DFT results

HSE06+D3(BJ) run on hexagonal Ta1 Te2 [P-6m2, #187] (remark: doubtful: it includes the strain energy of another functional's geometry) finished: formation energy = -0.40 eV/atom
r2SCAN+rVV10 run on orthorhombic C4H10N2O2 [Pnma, #62] finished: formation energy = -0.46 eV/atom
r2SCAN+U run on cubic Cu6 O8 Sn1 [Fm-3m, #225] finished: formation energy = -0.99 eV/atom
DFT-r2SCAN run on ErMnAl [Imma] finished: formation energy = -0.40 eV/atom
DFT-r2SCAN run on trigonal ordered Al0.5Ga1.5NP [P3m1, #156] finished: formation energy = -0.36 eV/atom
DFT-r2SCAN run on Nb2MoSi2 [P4/mbm] finished: formation energy = -0.59 eV/atom
PBEsol+D3(BJ) run on monoclinic S1 Se4 Sn4 [Cm, #8] (remark: doubtful: it includes the strain energy of another functional's geometry) finished: formation energy = -0.42 eV/atom
r2SCAN+U run on monoclinic Ni2 O4 Zn1 [Cm, #8] finished: formation energy = -1.18 eV/atom